Within r²SCAN+D4, H3P3O2Cl8 (space group P1) is found to have a unit cell volume of 381.6 Å³, a number of formula units Z of 1 and a volume per atom of 23.85 Å³.